{"compound": "TaNb4Rh5", "space_group": "P4/mmm", "method": "DFT-r2SCAN", "reflectance at a wavelength of 450 nm [%]": 61, "reflectance at a wavelength of 550 nm [%]": 64, "reflectance at a wavelength of 633 nm [%]": 60, "reflectance at a wavelength of 650 nm [%]": 59}
{"compound": "Pb2TeI2", "space_group": "P-3m1", "method": "r2SCAN+rVV10", "valence-band hole effective mass within the ab plane [m₀]": 0.43, "hole effective mass along the c axis [m₀]": 0.97}